First-principles data

We ran r2SCAN+rVV10 on HgCuPCl in C2/m and found that its unit-cell volume is 354.1 Å³ and its number of formula units Z is 4.

When CoPdSi2 in P2_1/m is calculated with GGA-PBE, the cell volume (8 atoms) is 106.8 Å³.

When MnFe7 in Im-3m is calculated with SevenNet-0 (machine-learned potential), the unit-cell volume is 179.4 Å³ and the number of formula units Z is 2.

When AlPtTh in P-62m is calculated with r²SCAN, the volume of the conventional unit cell (9 atoms) is 192.5 Å³.

When AlMg in Pmma is calculated with MEAM (force field), the conventional cell volume (Z = 2) is 79.53 Å³.

When Ta2NaN3 in P-3m1 is calculated with r²SCAN, the volume of the unit cell (6 atoms) is 68.94 Å³ and the volume per atom is 11.49 Å³.

We ran DFT-LDA on CuIrBa2 in R3m and found that its volume of the conventional unit cell (hexagonal axes, Z = 3) is 384.3 Å³.

When NiPdSi2 in Pmn2_1 is calculated with SevenNet-0 (machine-learned potential) (remark: doubtful: it relaxed to a cell whose proportions differ from the given one's by over 8%), the unit cell volume (8 atoms) is 108.3 Å³.

When Ga2SeS in P-3m1 is calculated with PBE+D3(BJ), the unit cell volume is 183.7 Å³ and the number of formula units Z is 2.

We ran revPBE+D3 on Ag2RbSbS4 in P3_221 and found that its unit cell volume (24 atoms) is 618.2 Å³.

When Al3LuO6 in R3 is calculated with MACE-MPA-0 (machine-learned potential), the cell volume V (hexagonal axes, Z = 3) is 292.5 Å³ and the volume per atom is 9.752 Å³.

We ran r²SCAN on LaSi2 in P4_332 and found that its cell volume V is 266.5 Å³ and its number of formula units Z is 4.